CsLiCl2 (space group C2/c) | r2SCAN+rVV10 | rms displacement of Cs along the a axis at 298 K 0.177 Å | RMS atomic displacement (Cs, b axis, 298 K) 0.176 Å | u_rms,∥c(Cs, 298 K) 0.158 Å | rms displacement of Li along the a axis at 298 K 0.162 Å | RMS atomic displacement (Li, b axis, 298 K) 0.173 Å | u_rms,∥c(Li, 298 K) 0.149 Å
AgFe3S2O14H6 (space group R-3m, no. 166) | r2SCAN+U | u_rms,∥c(Ag, 298 K) 0.108 Å | 298 K rms displacement ⟨u_⊥c²⟩^(1/2) of silver atoms 0.215 Å | u_rms,∥c(Fe, 298 K) 0.091 Å | 298 K rms displacement ⟨u_⊥c²⟩^(1/2) of iron atoms 0.077 Å | u_rms,∥c(H, 298 K) 0.182 Å | 298 K rms displacement ⟨u_⊥c²⟩^(1/2) of hydrogen atoms 0.144 Å
NiZnF4 (space group Cmmm, no. 65) | r2SCAN+U | rms displacement of Zn along the a axis at 298 K 0.078 Å | RMS atomic displacement (Zn, b axis, 298 K) 0.093 Å | u_rms,∥c(Zn, 298 K) 0.074 Å | rms displacement of Ni along the a axis at 298 K 0.079 Å | RMS atomic displacement (Ni, b axis, 298 K) 0.076 Å | u_rms,∥c(Ni, 298 K) 0.070 Å
YbB2O4 (space group Pbcn) | DFT-r2SCAN | rms displacement of O along the a axis at 298 K 0.083 Å | RMS atomic displacement (O, b axis, 298 K) 0.083 Å | u_rms,∥c(O, 298 K) 0.144 Å
YScW2N6 (space group C2/c) | DFT-r2SCAN | rms displacement of W along the a axis at 298 K 0.058 Å | RMS atomic displacement (W, b axis, 298 K) 0.068 Å | u_rms,∥c(W, 298 K) 0.060 Å | rms displacement of N along the a axis at 298 K 0.085 Å | RMS atomic displacement (N, b axis, 298 K) 0.091 Å | u_rms,∥c(N, 298 K) 0.082 Å
CrThS3 (space group Pnma) | DFT-r2SCAN | rms displacement of S along the a axis at 298 K 0.094 Å | RMS atomic displacement (S, b axis, 298 K) 0.084 Å | u_rms,∥c(S, 298 K) 0.092 Å
erbium trichloride (space group C2/m, no. 12) | r2SCAN+rVV10 | rms displacement of Er along the a axis at 298 K 0.146 Å | RMS atomic displacement (Er, b axis, 298 K) 0.146 Å | u_rms,∥c(Er, 298 K) 0.173 Å | rms displacement of Cl along the a axis at 298 K 0.182 Å | RMS atomic displacement (Cl, b axis, 298 K) 0.182 Å | u_rms,∥c(Cl, 298 K) 0.176 Å
MnBiSbO6 (space group P-31c, no. 163) | r2SCAN+U | u_rms,∥c(Bi, 298 K) 0.074 Å | 298 K rms displacement ⟨u_⊥c²⟩^(1/2) of bismuth atoms 0.078 Å | u_rms,∥c(Mn, 298 K) 0.069 Å | 298 K rms displacement ⟨u_⊥c²⟩^(1/2) of manganese atoms 0.056 Å | u_rms,∥c(Sb, 298 K) 0.070 Å | 298 K rms displacement ⟨u_⊥c²⟩^(1/2) of antimony atoms 0.055 Å